DFT results

Formula & Symmetry & Functional & Result \\
\hline
monoclinic In2GeSnO7 & Cm & DFT-PBE & cell volume V 319.8 Å³; number of atoms in the cell 22 \\
tetragonal Sr2MgIn2 & P4/mbm & DFT-PBEsol & volume of the conventional unit cell 321.9 Å³; number of atoms in the cell 10; volume per atom 32.19 Å³ \\
trigonal InB3P2As2 & P3m1 & rev-vdW-DF2 & cell volume 127.2 Å³; number of formula units Z 1 \\
hexagonal TaCrGe & P-62m & DFT-HSE06 & unit-cell volume (Z = 3) 128.8 Å³ \\
hexagonal SmPdZn & P-62m & DFT-r2SCAN & volume of the conventional unit cell 181.9 Å³; number of atoms in the cell 9 \\
tetragonal HfO2 & - & PET-OMAD-S (machine-learned potential) & cell volume V 65.19 Å³; number of atoms in the cell 6 \\
Ca2S5O & C2 & DFT-r2SCAN & cell volume V 345.6 Å³; number of atoms in the cell 16; volume per atom 21.60 Å³ \\
tetragonal Sn2SiGeO8 & I-4m2 & r²SCAN+D3(BJ)-ATM & cell volume V 262.5 Å³; number of formula units Z 2 \\
orthorhombic ordered InSb0.5As0.5 & I212121 & DFT-PBE & volume of the conventional unit cell 1053 Å³; number of atoms in the cell 32; volume per atom 32.89 Å³ \\
hexagonal LaZnGa & P63/mmc & PET-OMat-S (machine-learned potential) & cell volume 141.3 Å³; number of formula units Z 2; volume per atom 23.54 Å³ \\
WZ InP & - & DFT-PBE & cell volume 105.8 Å³; number of atoms in the cell 4 \\
Ba2Mg3CdAs4 & P-4m2 & HSE06+D3 & cell volume 243.1 Å³; number of formula units Z 1; volume per atom 24.31 Å³ \\
ScB5N6 & P-6m2 & PBE+D3(BJ) & unit-cell volume 122.6 Å³; number of atoms in the cell 12 \\
IrSn8 & P-62m & DFT-HSE06 & cell volume V (Z = 1) 230.5 Å³ \\
rhombohedral CdPb7Te8 & R3m & MACE-MPA-0 (machine-learned potential) & unit-cell volume (hexagonal axes, 48 atoms) 2196 Å³ \\
MgAgAlTe3 & Cm & PET-MAD-S 1.6 (machine-learned potential) & cell volume V (12 atoms) 380.5 Å³; volume per atom 31.70 Å³ \\
orthorhombic Zr3Fe4Ge4 & Immm & DFT-r2SCAN & unit-cell volume (Z = 2) 345.2 Å³ \\
orthorhombic LiEuBi & Pnma & r²SCAN+rVV10 & unit cell volume 324.6 Å³; number of formula units Z 4 \\
tetragonal K3TlNbO3F3 & I4mm & r²SCAN+rVV10 & unit cell volume 378.6 Å³; number of atoms in the cell 22 \\
tetragonal CaF & P4/nmm & vdW-DF3-opt2 & volume of the unit cell (Z = 2) 85.00 Å³ \\
rhombohedral NaAg2PuBr6 & R-3 & r²SCAN+rVV10 & volume of the unit cell (hexagonal axes, 30 atoms) 874.8 Å³; volume per atom 29.16 Å³ \\
tetragonal LiSrBi2Br & I4/mmm & r²SCAN+rVV10 & cell volume V 576.0 Å³; number of atoms in the cell 20; volume per atom 28.80 Å³ \\
tetragonal Ni8Ga & I4/mmm & DFT-r2SCAN & unit cell volume 193.5 Å³; number of atoms in the cell 18 \\
L12 HfAl3 & Pm-3m & DFT-r2SCAN & conventional cell volume 66.87 Å³; number of atoms in the cell 4; volume per atom 16.72 Å³ \\